## Ba$_4$As$_3$ (I$\bar{4}$3d)
r2SCAN meta-GGA results
cell volume: 993.8 Å³
number of atoms in the cell: 28

## NaCl-type magnesium selenide
DFT (PBE) results
conventional cell volume: 167.0 Å³
number of atoms in the cell: 8

## InSb$_2$Al$_2$P$_5$ (C222$_1$)
r2SCAN meta-GGA results
cell volume V (Z = 4): 1011 Å³

## SiZrSnS$_6$ (P3m1)
DFT (PBE) results
volume of the unit cell: 182.4 Å³
number of formula units Z: 1
volume per atom: 20.27 Å³

## Nb4WSb4O19 (Cc)
r2SCAN meta-GGA results
conventional cell volume (Z = 4): 1510 Å³

## CdSiN$_2$ (R3m)
r2SCAN meta-GGA results
volume of the unit cell (hexagonal axes, Z = 3): 146.5 Å³

## TaNbW$_2$C$_3$ (R3m)
PET-OMat-S (machine-learned potential) results
cell volume (hexagonal axes): 251.6 Å³
number of formula units Z: 3
volume per atom: 11.98 Å³

## Mg$_2$GeSiO$_6$ (R3)
DFT-LDA results
unit cell volume (hexagonal axes): 274.4 Å³
number of atoms in the cell: 30